Simulation summary

Within r²SCAN, SrGaH5(001) [Pnma, No. 62] (top layer Sr, then 2 H) is found to have a direction-averaged surface stress (tensile positive) of -0.2 N/m.
The (10-10) surface of CaLa2Se3 [P-3m1] (ending in Se (out of LaSe) over La (out of LaSe) and CaSe) was studied in r2SCAN+rVV10, where its direction-averaged surface stress (tensile positive) equals 0.4 N/m.
Within r²SCAN, L12 Pt3Sn(111) (top layer Pt3Sn, then Pt3Sn) is found to have a direction-averaged surface stress (tensile positive) of 4.6 N/m.
Within r²SCAN, Ti2NbBi(001) [P4/mmm, No. 123] (top layer half a layer of Bi, then Ti) is found to have a direction-averaged surface stress (tensile positive) of 4.2 N/m.
HoFe2Ge2(101) [I4/mmm, No. 139] (top layer half a layer of Ho, then Fe) was studied in r²SCAN, where its direction-averaged surface stress (tensile positive) equals -0.1 N/m.
TmNi4Au(100) [F-43m, No. 216] (top layer half a layer of Au, then 2 Ni) was studied in r²SCAN, where its direction-averaged surface stress (tensile positive) equals 1.3 N/m.
Within r²SCAN, Cu2GaF6(100) [Pnnm, No. 58] (top layer 2 F, then F) is found to have a direction-averaged surface stress (tensile positive) of 0.4 N/m.
TiFeIrIn(110) [F-43m, No. 216] (top layer TiFeIrIn, then TiFeIrIn) was studied in r²SCAN, where its direction-averaged surface stress (tensile positive) equals 2.4 N/m.
Within r2SCAN+rVV10, the (001) surface of Ag2Te2S [C2/m] (ending in S over Ag) is found to have a direction-averaged surface stress (tensile positive) of 0.4 N/m.
Ca3Ga3Al2(100) [Cmcm, No. 63] (top layer Ca3Ga3Al2, then Ca3Ga3Al2) was studied in r²SCAN, where its direction-averaged surface stress (tensile positive) equals 0.8 N/m.
A (001)-oriented surface of florenskyite (TiFeP) (top layer Fe, then P) was studied in r²SCAN, where its direction-averaged surface stress (tensile positive) equals 1.4 N/m.